Simulation summary

r2SCAN+D3(BJ) predicts that LiH2I (space group Pmmn) has a lowest Γ-point phonon frequency excluding acoustic modes (imaginary reported as negative) of -174.5 1/cm. r²SCAN gives Zn2GaPN4 (space group I-4) (+3% biaxial strain in the (001) plane, other dimensions held) a lowest Γ-point phonon frequency excluding acoustic modes (imaginary reported as negative) of 164.9 1/cm. PET-OMAD-S (machine-learned potential) predicts that Hg1 O1 (space group R3m) has a lowest Γ-point phonon frequency excluding acoustic modes (imaginary reported as negative) of 23.13 1/cm. SevenNet-0 (machine-learned potential) predicts that CdLa3Y2 (space group P4/mmm) has a lowest Γ-point phonon frequency excluding acoustic modes (imaginary reported as negative) of 22.03 1/cm. HSE06+D3 predicts that PSF3 (space group Pmn21) has a lowest Γ-point phonon frequency excluding acoustic modes (imaginary reported as negative) of 31.44 1/cm. HSE06+D3(BJ) predicts that Br2 La1 (space group R3m) (+1.2% biaxial strain in the (0001) plane) has a lowest Γ-point phonon frequency excluding acoustic modes (imaginary reported as negative) of -66.75 1/cm. PET-OMat-S (machine-learned potential) predicts that CaPd2AsP3 (space group Imm2) has a lowest Γ-point phonon frequency excluding acoustic modes (imaginary reported as negative) of -40.88 1/cm. MACE-MPA-0 (machine-learned potential) gives Mn1 O4 Pt1 (space group I41md) a lowest Γ-point phonon frequency excluding acoustic modes (imaginary reported as negative) of 82.50 1/cm. GGA-PBEsol gives Ag2 Ge1 Mg1 Se2 Te2 (space group C2) a lowest Γ-point phonon frequency excluding acoustic modes (imaginary reported as negative) of 29.77 1/cm. rVV10 predicts that Hf2 Pt1 Se3 Te3 (space group Cm) (-3% uniaxial strain along [010], other dimensions held) has a lowest Γ-point phonon frequency excluding acoustic modes (imaginary reported as negative) of 42.80 1/cm. HSE06 gives As1 Hf1 N1 (space group P4/nmm) a lowest Γ-point phonon frequency excluding acoustic modes (imaginary reported as negative) of -270.3 1/cm. LDA gives Cu2CdSnSSe3 (space group Cm) a lowest Γ-point phonon frequency excluding acoustic modes (imaginary reported as negative) of 49.70 1/cm. HSE06+D3(BJ) gives Bi2Te3-type In2Te3 (+2.4% uniaxial strain along [0001], other dimensions held) a lowest Γ-point phonon frequency excluding acoustic modes (imaginary reported as negative) of -47.02 1/cm. r²SCAN gives wurtzite SiC a lowest Γ-point phonon frequency excluding acoustic modes (imaginary reported as negative) of 271.4 1/cm. GGA-PBEsol predicts that Mo2 Ta3 W1 (space group P4/mmm) has a lowest Γ-point phonon frequency excluding acoustic modes (imaginary reported as negative) of 70.35 1/cm. GGA-PBEsol gives Mo1 O6 Ta1 V2 (space group R3) (remark: doubtful: it relaxed to a cell whose proportions differ from the given one's by over 8%) a lowest Γ-point phonon frequency excluding acoustic modes (imaginary reported as negative) of 143.3 1/cm.